First-principles data

compound, symmetry, theory, states at the Fermi level per eV per atom of its element (Tl 6s), states at the Fermi level per eV per atom of its element (Tl 6p), states at the Fermi level per eV per atom of its element (Sc 3d), states at the Fermi level per eV per atom of its element (V 3d), states at the Fermi level per eV per atom of its element (Se 4p)
Tl3Sc2VSe6, C2/m, r2SCAN+rVV10, 0.012, 0.012, 0.028, 0.84, 0.039